crystal	symmetry	functional	result
Na₂O	#225	r2SCAN+D4	unit cell volume (12 atoms) 165.2 Å³
CdAgNaS₂	#156	r2SCAN-L	unit cell volume (Z = 1) 108.9 Å³; volume per atom 21.77 Å³
Ba3YMg8(PO4)8	P-3	r2SCAN0	unit cell volume 724.4 Å³; number of formula units Z 1; volume per atom 13.93 Å³
delafossite CrAgO₂	#166	r2SCAN	unit cell volume (hexagonal axes, 12 atoms) 142.7 Å³; volume per atom 11.89 Å³
AgZrMg₄	#123	MACE-MPA-0 (machine-learned potential)	unit cell volume (Z = 1) 126.2 Å³
KCdI2Br	P4/mmm	SevenNet-0 (machine-learned potential)	unit cell volume (Z = 1) 199.2 Å³
Ag₂TlRbTe₂	#164	r2SCAN	unit cell volume 193.9 Å³; number of atoms in the cell 6
SrMgSn	Pnma	MACE-MPA-0 (machine-learned potential)	unit cell volume 354.8 Å³; number of formula units Z 4; volume per atom 29.56 Å³
Ir₈Fe	#139	r2SCAN	unit cell volume 252.2 Å³; number of atoms in the cell 18; volume per atom 14.01 Å³
PtGeO3	P-1	r2SCAN	unit cell volume (Z = 16) 840.8 Å³
Zn₃CaO₄	#38	rigid-ion Morse (force field)	unit cell volume 220.0 Å³; number of atoms in the cell 16
AuKF₄	#140	r2SCAN	unit cell volume 408.5 Å³; number of formula units Z 4
Au₃Ta₆N₂	#12	r2SCAN	unit cell volume (Z = 4) 678.0 Å³
In₂Cu₉Ge	#123	HISS	unit cell volume 163.7 Å³; number of formula units Z 1
Ga₂ZnSeTe₃	#5	PBEsol	unit cell volume 788.0 Å³; number of formula units Z 4
InGaAsBi	I212121	PET-OMAD-S (machine-learned potential)	unit cell volume 475.8 Å³; number of atoms in the cell 16
CuGe₂O₅	#2	r2SCAN	unit cell volume (16 atoms) 165.4 Å³
MoNb₃Hf₂N₆	#38	HSE06	unit cell volume (24 atoms) 256.5 Å³
Mo₄HfSi₃	#140	PBE	unit cell volume 489.0 Å³; number of formula units Z 4; volume per atom 15.28 Å³
RbBiZnTe3	Cmcm	r2SCAN+rVV10	unit cell volume 827.5 Å³; number of formula units Z 4
LiB₃C	#127	r2SCAN	unit cell volume 175.4 Å³; number of atoms in the cell 20
Si	I-43m	PET-OMAD-S (machine-learned potential)	unit cell volume (46 atoms) 1012 Å³
BaC₂	#15	PET-MAD-S 1.6 (machine-learned potential)	unit cell volume (Z = 4) 281.5 Å³
PdCoSr₃O₅	#15	r2SCAN+U	unit cell volume (Z = 4) 577.2 Å³